r²SCAN+rVV10 run on Cs2PdI2Br2 (space group Pmm2, orthorhombic) finished: unsigned quadrupole coupling constant (QCC) of Br = 250 MHz, highest Br NQR frequency = 126 MHz
r²SCANh run on rock-salt AgBr (space group Fm-3m, cubic) finished: θ_D = 147 K; vs observed: Debye temperature 140 K (calorimetric, fit at T near theta/2)
r²SCAN+U run on VBO3 (space group P21/m, monoclinic) finished: hull distance = 45 meV per atom, ρ_calc = 3.85 g cm⁻³
r2SCAN meta-GGA run on SmZnPO (space group R-3m) finished: bulk modulus K = 107 GPa
r2SCAN meta-GGA run on Ta8Au3C4 (space group P-3m1) finished: volume per atom = 14.6 Å^3/atom
r2SCAN meta-GGA run on AgCuSn2S4 (space group Fmm2, orthorhombic) finished: Ag 4d projected DOS at the Fermi level (states/eV per Ag atom) = 0.012, Cu 3d projected DOS at the Fermi level (states/eV per Cu atom) = 0.091, Sn 5s projected DOS at the Fermi level (states/eV per Sn atom) = 0.12, Sn 5p projected DOS at the Fermi level (states/eV per Sn atom) = 0.094, S 3p projected DOS at the Fermi level (states/eV per S atom) = 0.12
r²SCAN+U run on RbV(HPO3)2 (space group Cmc21, orthorhombic) finished: band-gap shift per unit pressure = -8.3 meV/GPa, computed hydrostatic deformation potential of the gap (dE_g/dlnV) = 0.31 eV, computed rate of change of the minimum vertical gap with the natural logarithm of volume = 0.36 eV, logarithmic volume derivative of the magnetic moment = 0.03, bulk modulus (K) = 37.1 GPa
r2SCAN meta-GGA run on SmNiB4 (space group I4/mmm) finished: principal component of the electric field gradient at the nickel site = -3.43 ×10²¹ V/m², EFG asymmetry (Ni) = 0.85, unsigned quadrupole coupling constant (QCC) of Ni = 13.4 MHz, highest Ni NQR frequency = 7.48 MHz
r2SCAN meta-GGA run on Ba2SmSbO6 (space group Fm-3m, cubic) finished: ρ_calc = 6.86 g cm⁻³, decomposition energy ΔE_d (compound minus competing phases) = -90 meV per atom; vs observed: density 6.901 g/cm³
PET-OMat-S (machine-learned potential) run on V2Ni (space group P-3m1, trigonal) finished: c11 = 237.6 GPa, c12 = 172.3 GPa, c13 = 125.0 GPa, c33 = 283.3 GPa, c44 = 20.97 GPa
DFT (PBEsol) run on PbNb2O6 (space group C2/m) finished: static k value = 28.6; vs observed: PbNb2O6 (Amm2): static permittivity 225 (poled piezoelectric ceramic)
r²SCAN+rVV10 run on RbPaBr5 (space group C2/c) finished: minimum Pa–Br interatomic distance = 2.73 Å, minimum Rb–Br interatomic distance = 3.41 Å